Li3Cl2At (Imm2) was studied in r2SCAN, where its calculated VBM–CBM gap equals 3.86 eV.

Within r2SCAN+rVV10, non-crystalline Ta0.77Ti0.16Nb0.07O2.42 (remark: a learned potential made the glass) is found to have a dens. of 6.84 g/cc.

Within r2SCAN+rVV10, CsAgPu2S4 (Cmcm) is found to have a Pu-projected spin moment magnitude from a calculation with spin-orbit coupling of 4.58 μ_B and a net spin moment with SOC of 9.72 μB per formula unit.

amorphous Si43Se57 was studied in r2SCAN with HSE06's shift (remark: a learned potential made the glass; this method failed a lab check: Tauc gap, between like materials), where its calculated Tauc optical gap equals 2.255 eV.

Within r2SCAN, a neutral missing Ba atom (3-fold site) in Ba8RhAu4 (R-3m) (26-atom host supercell) is found to have an average displacement of first-nearest-neighbor atoms away from the defect site of -0.113 Å and a max. displacement of host atoms of 0.134 Å.

Be3(AsO4)2·2H2O (C2/c) was studied in r2SCAN, where its frequency of the highest polar LO mode equals 3682 cm^-1.

Within r2SCAN shifted to the HSE06 gap, Tl3Al2(PO4)3 (Pnma) is found to have a long-wavelength refractive index of 1.83, an ion-clamped dielectric constant of 3.35, a 589 nm refractive index of 1.87, a long-wavelength birefringence of 0.047, a birefringence at a wavelength of 589 nm of 0.059 and an Abbe number (ν_d) of 31.

K3PuO4(OH)2·2H2O (P21/c) was studied in HSE06, where its calculated VBM–CBM gap equals 3.69 eV.

Within rev-vdW-DF2, Pt3NiSe8 (R-3m) is found to have a density of states N(E) averaged over approximately E_F ± 0.4 eV of 0.282 states/eV per atom.

A C-on-Si antisite defect in hexagonal Al4SiC4 was studied in r2SCAN with HSE06 band edges, where its unpaired-electron count n_unp at a net charge of +1 equals 1 and its unpaired-electron count n_unp at a net charge of 0 equals 0.00.

The (001) face of YTiSi (P4/nmm) (terminated by Y over Si) was studied in r2SCAN, where its outward shift δz of outer Y atoms with respect to mid-slab equals -0.08 Å.

La2IrS (R-3m) was studied in r2SCAN+rVV10, where its elastic modulus c11 equals 132 GPa, its elastic modulus c12 equals 52.3 GPa, its elastic modulus c13 equals 60.2 GPa, its elastic modulus c33 equals 127 GPa, its elastic modulus c44 equals 38.8 GPa and its elastic modulus c14 equals 13.3 GPa.

A Mg dopant on a Zr site complexed with a La dopant on a Zr site in m-zirconia was studied in r2SCAN, where its E_rel (lowest found at r = 4.56 Å, q = -3, zero at the nearest pair) equals 0.10 eV.

Mg2RhGeSi (C2/m) was studied in r2SCAN, where its mean imaginary part of the interband dielectric function from 800 to 2500 nm equals 32.

Interstitial O in barium metasilicate (BaSiO3) (P212121) was studied in DD-RSH-CAM, where its (+/0) thermodynamic transition level above the valence band edge equals 2.59 eV and its (+/0) thermodynamic transition level below the conduction band edge equals 6.02 eV.

Within r2SCAN, ZnInRhO4 (Imma) is found to have a constant-volume specific heat (Cv, 298 K) of 0.387 J/(g K).

The (010) surface of Ag2PdF4 (P21/c) (8.7 Å film) was studied in r2SCAN, where its calculated minimum direct band gap equals 1.785 eV.

Cs3Cl2Br (P-6m2) (+1.6% axial strain along [0001] at fixed cross-section) was studied in LDA, where its strain energy per atom equals 1.131 meV atom⁻¹ and its axial stress under uniaxial loading (tensile positive) equals 0.559 GPa.

Within r2SCAN+U, KCrV2O7 (P2/c) is found to have a one-dimensional r.m.s. amplitude of vibration of potassium atoms at 0 K of 0.065 Å, a one-dimensional r.m.s. amplitude of vibration of chromium atoms at 0 K of 0.037 Å, a one-dimensional r.m.s. amplitude of vibration of vanadium atoms at 0 K of 0.038 Å and a one-dimensional r.m.s. amplitude of vibration of oxygen atoms at 0 K of 0.057 Å.

YNb3C3 (C2/m) was studied in r2SCAN, where its atomic volume equals 14.0 Å3/atom.

ScHfN2 (I41/amd) was studied in r2SCAN, where its shear modulus G equals 190 GPa and its Young's modulus of elasticity equals 454 GPa.

Zr2N (R-3m) was studied in r2SCAN, where its main component V_zz of the EFG tensor at Zr equals -0.62 ×10²¹ V/m², its (V_xx − V_yy)/V_zz at the Zr site equals 0.00, its unsigned quadrupole coupling constant (QCC) of Zr equals 2.65 MHz, its maximum zirconium nuclear quadrupole resonance (NQR) frequency equals 0.794 MHz, its main component V_zz of the EFG tensor at N equals 0.23 ×10²¹ V/m² and its (V_xx − V_yy)/V_zz at the N site equals 0.00.

Within r2SCAN, Pd6PtIn2 (Fmmm) is found to have a smallest palladium–palladium separation d_min of 2.69 Å, a minimum palladium–indium bond distance d_min of 2.72 Å and a minimum palladium–platinum bond distance d_min of 2.80 Å.

CrCu3 (Fm-3m) was studied in r2SCAN (remark: not the ground state; without LO-TO splitting), where its highest phonon wavenumber at q = 0 (without LO–TO splitting) equals 255 cm^-1.